Ti₂Ni₂GeSi (space group Pmc2₁, orthorhombic) by r²SCAN → magnetic moment 0.00 μB/formula unit
Zr₂FeZn₃ (space group P6₃/mmc, hexagonal) by SOGGA11 (remark: another spin order may be lower) → magnetic moment 1.12 μB/formula unit
BaRuO₃ (space group Imma, orthorhombic) by MS-PBEl (remark: doubtful; another spin order may be lower) → magnetic moment 1.92 μB/formula unit
VWN₂ (space group Pbcm, orthorhombic) by r²SCAN → magnetic moment 0.00 μB/formula unit
UPd2Ge2 (space group I4/mmm) by r²SCAN+rVV10 → magnetic moment 0.00 μB/formula unit
ScAgAu₃ (space group Cm, monoclinic) by GGA-PBEsol → magnetic moment 0.00 μB/formula unit
BaSb₂O₆ (space group P3̄1m, trigonal) by r²SCAN → magnetic moment 0.00 μB/formula unit
Hf₂Te₃ (space group P4̄m2, tetragonal) by rev-vdW-DF2 → magnetic moment 0.00 μB/formula unit
Cs₁₂(HF)(SH)₆(SeH)₄Te (space group Pm, monoclinic) by r²SCAN+rVV10 → magnetic moment 0.00 μB/formula unit
C15 CaNi2 (space group Fd-3m) by r²SCAN (remark: the magnetic order is undecided) → magnetic moment 0.4 μB/formula unit
Mn₃Sn₂V(PO₄)₆ (space group R3, rhombohedral) by r²SCAN+U → magnetic moment 14.00 μB/formula unit
Sn₂FeNbO₆ (space group P4/mmm, tetragonal) by r²SCAN (remark: another spin order may be lower) → magnetic moment 4.79 μB/formula unit
TiGeO₂ (space group P1̄, triclinic) by r²SCAN+U → magnetic moment 0.00 μB/formula unit
Ba₈Mn₈O₂₁ (space group Pm, monoclinic) by r²SCAN → magnetic moment 0.00 μB/formula unit
Fe4MnPdPt4Ni2 (space group P4mm) by GGA-PBEsol (remark: another spin order may be lower) → magnetic moment 17.56 μB/formula unit
MnNiB₃O₇ (space group Cmme, orthorhombic) by r²SCAN (remark: another spin order may be lower) → magnetic moment 6.0 μB/formula unit
NiIn₃ (space group Pnma, orthorhombic) by r²SCAN → magnetic moment 0.00 μB/formula unit
K₂CuMnF₆ (space group P4/mbm, tetragonal) by PBE+U → magnetic moment 4.0 μB/formula unit
Cu7Zn2Al (space group Amm2) by r²SCAN → magnetic moment 0.00 μB/formula unit
Hg5Te4Se (space group R3m) by HSE06+D3 → magnetic moment 0.00 μB/formula unit
Fe₅Ge (space group Cmmm, orthorhombic) by GGA-PBEsol (remark: doubtful: it relaxed to a cell whose proportions differ from the given one's by over 8%) → magnetic moment 8.97 μB/formula unit
Gd2MnCo2 (space group Immm) by r²SCAN (remark: not the ground state) → magnetic moment 19.73 μB/formula unit
(C₂H₁₀N₂)(Br₂)Br₂ (space group C2/c, monoclinic) by HSE06+D3 → magnetic moment 0.00 μB/formula unit
LiAg₃O₂ (space group Ibam, orthorhombic) by HSE06 → magnetic moment 0.00 μB/formula unit
ScRu2 (space group P63/mmc) by r²SCAN → magnetic moment 0.00 μB/formula unit
ScTiFe₂Re₂ (space group Imm2, orthorhombic) by r²SCAN+rVV10 (remark: doubtful; another spin order may be lower) → magnetic moment 4.13 μB/formula unit
CsNbI4Cl2 (space group C2/m) by HSEsol → magnetic moment 0.00 μB/formula unit
MgRhGe (space group P4/nmm) by r²SCAN → magnetic moment 0.00 μB/formula unit
Y₂SbO₅ (space group P1, triclinic) by r²SCAN+rVV10 → magnetic moment 0.00 μB/formula unit
MgIrSn₄ (space group P4/nbm, tetragonal) by r²SCAN → magnetic moment 0.00 μB/formula unit
Ag₂MnVF₇ (space group Imma, orthorhombic) by r²SCAN (remark: another spin order may be lower) → magnetic moment 7.00 μB/formula unit
Pt₂Sn₃Bi₃ (space group R3̄, rhombohedral) by r²SCAN → magnetic moment 0.00 μB/formula unit